SnGeSe2 (space group Pmn21), +1% uniaxial strain along [100] by r²SCAN+rVV10 → atomic volume 25.5 Å³ per atom